DFT results

r2SCAN+rVV10 gives AuRbBr2Cl2 (No. 15) a mean phonon frequency (Rb) of 64 cm-1, a mean phonon frequency (Au) of 115 cm-1, a mean phonon frequency (Br) of 109 cm-1 and a mean phonon frequency (Cl) of 181 cm-1.

r2SCAN+U gives potassium tetrafluoromanganate(III) (No. 14) a mean phonon frequency (K) of 124 cm-1, a mean phonon frequency (Mn) of 301 cm-1 and a mean phonon frequency (F) of 281 cm-1.

r2SCAN+rVV10 gives Sn2Cd2SbP3 (No. 5) a mean phonon frequency (Cd) of 97 cm-1, a mean phonon frequency (Sn) of 132 cm-1, a mean phonon frequency (Sb) of 128 cm-1 and a mean phonon frequency (P) of 276 cm-1.

r²SCAN predicts that the manganese carbide Mn5C2 (No. 15) has a mean phonon frequency (Mn) of 221 cm-1 and a mean phonon frequency (C) of 457 cm-1.

r2SCAN+rVV10 predicts that GaSiS3 (No. 162) has a mean phonon frequency (Ga) of 136 cm-1, a mean phonon frequency (Si) of 397 cm-1 and a mean phonon frequency (S) of 257 cm-1.

r²SCAN predicts that VZrO4F (No. 12) has a mean phonon frequency (Zr) of 213 cm-1, a mean phonon frequency (V) of 436 cm-1, a mean phonon frequency (O) of 433 cm-1 and a mean phonon frequency (F) of 290 cm-1.

r2SCAN+rVV10 predicts that the magnesium cadmium selenide MgCdSe2 (No. 122) has a mean phonon frequency (Mg) of 251 cm-1, a mean phonon frequency (Cd) of 99 cm-1 and a mean phonon frequency (Se) of 142 cm-1.

r²SCAN gives the silver palladium iridium fluoride Ag2PdIrF8 (No. 2) a mean phonon frequency (Ag) of 85 cm-1, a mean phonon frequency (Pd) of 176 cm-1, a mean phonon frequency (Ir) of 185 cm-1 and a mean phonon frequency (F) of 301 cm-1.